First-principles data

Compound & Space group & Theory & Shear modulus (VRH average) [GPa] & Young's modulus (Voigt–Reuss–Hill average) [GPa] & Energy difference ΔE with respect to the P$\bar{3}$m1 phase [meV per atom] & Hill-averaged Poisson ratio & Vickers hardness (empirical model) [GPa] & Speed of sound (longitudinal, polycrystalline) [km s⁻¹] \\
\hline
tin germanide SnGe & P6$_{3}$mc, #186 & r²SCAN & 36.00 & 88.86 & -101.2 & 0.234 & 5.435 & 4.333 \\